Simulation summary

Mg4Pt15Al (P4/mmm)
functional: r²SCAN
states at the Fermi level: 0.87 per eV per atom

Mn₂CoBa₃O₉ (C2/m)
functional: r2SCAN+U
bulk over shear modulus: 1.79
longitudinal sound speed: 5.80 km/s
transverse sound speed: 3.28 km/s
mean sound speed: 3.65 km/s
Debye temperature: 464 K
minimum lattice thermal conductivity: 1.3 W/(m K)

Cd2PdNpO6 (C2/m)
functional: r²SCAN
hole mass (along b): 1.6 m_e
hole mass (at 4° from c): 2.8 m_e
hole mass (at 4° from the normal to the bc plane): 24 m_e

InSc₂Y₂N₅ (Immm)
functional: PBEsol
remark: doubtful
static dielectric constant: 76.4